Calculated properties

Q: What does r²SCAN give for MgIr3Al2 (space group P4/mmm)?
A: The absorption cross section per particle volume (C_abs/V) for a small sphere immersed in water, 400 to 700 nm is 18 μm²/μm³ and the absorption cross section per particle volume (C_abs/V) for a small sphere immersed in water, 700 to 1350 nm is 9.4 μm²/μm³.

Q: What does r²SCAN give for Pd6CuSn2 (space group P42/mnm, tetragonal)?
A: The absorption cross section per particle volume (C_abs/V) for a small sphere immersed in water, 400 to 700 nm is 25 μm²/μm³ and the absorption cross section per particle volume (C_abs/V) for a small sphere immersed in water, 700 to 1350 nm is 5.1 μm²/μm³.

Task: estimate the r²SCAN result for VRu3 (space group P63/mmc, hexagonal).
Answer: absorption cross section per particle volume (C_abs/V) for a small sphere immersed in water, 400 to 700 nm 5.7 μm²/μm³ and absorption cross section per particle volume (C_abs/V) for a small sphere immersed in water, 700 to 1350 nm 2.8 μm²/μm³

Q: What does r2SCAN+rVV10 give for BiPtTe (space group P3m1, trigonal)?
A: The absorption cross section per particle volume (C_abs/V) for a small sphere immersed in water, 400 to 700 nm is 13 μm²/μm³ and the absorption cross section per particle volume (C_abs/V) for a small sphere immersed in water, 700 to 1350 nm is 5.3 μm²/μm³.

Q: What does r²SCAN give for Mg12Ga6Sn (space group R-3, rhombohedral)?
A: The absorption cross section per particle volume (C_abs/V) for a small sphere immersed in water, 400 to 700 nm is 5.9 μm²/μm³ and the absorption cross section per particle volume (C_abs/V) for a small sphere immersed in water, 700 to 1350 nm is 1.7 μm²/μm³.

Task: estimate the r²SCAN result for Ti2NbGe (space group P4/mmm).
Answer: absorption cross section per particle volume (C_abs/V) for a small sphere immersed in water, 400 to 700 nm 12 μm²/μm³ and absorption cross section per particle volume (C_abs/V) for a small sphere immersed in water, 700 to 1350 nm 4.5 μm²/μm³

Q: What does r²SCAN give for Sc3Cu4Ge2Si2 (space group Immm, orthorhombic)?
A: The absorption cross section per particle volume (C_abs/V) for a small sphere immersed in water, 400 to 700 nm is 11 μm²/μm³ and the absorption cross section per particle volume (C_abs/V) for a small sphere immersed in water, 700 to 1350 nm is 4.9 μm²/μm³.

Task: estimate the r²SCAN result for Rh3Zn3Sb (space group R-3m, rhombohedral).
Answer: absorption cross section per particle volume (C_abs/V) for a small sphere immersed in water, 400 to 700 nm 23 μm²/μm³ and absorption cross section per particle volume (C_abs/V) for a small sphere immersed in water, 700 to 1350 nm 4.3 μm²/μm³